r²SCAN predicts that NbGaCl₆ [No. 148] has a mean electron mass of 0.80 m_e.

r2SCAN with HSE06 band edges predicts that interstitial O in ecandrewsite (ZnTiO₃) (in the growth environment that most promotes this defect) has a formation energy with Fermi level at valence band top (charge +2) of 1.36 eV, a formation energy with Fermi level at valence band top (charge +1) of 1.93 eV, a formation energy with Fermi level at valence band top (charge 0) of 3.04 eV, a formation energy with Fermi level at valence band top (charge -1) of 6.20 eV and a formation energy with Fermi level at valence band top (charge -2) of 8.34 eV.